DFT results

compound, space group, case, functional, remark, result
Mg3TeO6 (magnesium orthotellurate), "R3, No. 146", point defect Mg(i), r2SCAN with HSE06 band edges, further charges may be stable, (2+/0) charge transition level above the VBM 3.89 eV; (2+/0) charge transition level below the CBM 1.15 eV
Ag2HgGeTeS3, Cm, "S vacancy, site 4b at 0.35 0.28 0.23", r2SCAN+rVV10 with HSE06 band edges, further charges may be stable, (2+/0) charge transition level above the VBM 0.17 eV; (2+/0) charge transition level below the CBM 0.63 eV
Si0.4N0.4O0.2 glass, -, "point defect Cd(Si), averaged over sites", HSE06, this method failed its lab check in oxides; a learned potential made the glass, (0/−) charge transition level above the VBM 1.71 eV; (0/−) charge transition level below the CBM 2.98 eV; (−/2−) charge transition level above the VBM 1.60 eV; (−/2−) charge transition level below the CBM 3.09 eV
Sc2S3, P-1, "N on S's site, site 2i at 0.34 0.62 0.12", r2SCAN with HSE06 band edges, -, (+/−) charge transition level above the VBM 0.21 eV; (+/−) charge transition level below the CBM 2.02 eV
KScO2, "R-3m, No. 166", point defect Fe(Sc), HSE06, -, (2+/+) charge transition level above the VBM 0.65 eV; (2+/+) charge transition level below the CBM 4.71 eV; (+/0) charge transition level above the VBM 0.83 eV; (+/0) charge transition level below the CBM 4.53 eV; (0/−) charge transition level above the VBM 3.27 eV; (0/−) charge transition level below the CBM 2.09 eV
ZnP2S6, "C2/c, No. 15", point defect Zn(i), HSE06, further charges may be stable, (2+/0) charge transition level above the VBM 1.60 eV; (2+/0) charge transition level below the CBM 1.45 eV
AgCuGa2O4, "P-6m2, No. 187", point defect Si(Ga), r2SCAN with HSE06 band edges, -, (+/0) charge transition level above the VBM 1.58 eV; (+/0) charge transition level below the CBM 0.06 eV
MgCN2 (magnesium cyanamide), "P63/mmc, No. 194", point defect V(N), DD-RSH-CAM, -, (+/0) charge transition level above the VBM 5.12 eV; (+/0) charge transition level below the CBM 1.49 eV; (0/−) charge transition level above the VBM 5.37 eV; (0/−) charge transition level below the CBM 1.24 eV; (−/2−) charge transition level above the VBM 5.66 eV; (−/2−) charge transition level below the CBM 0.95 eV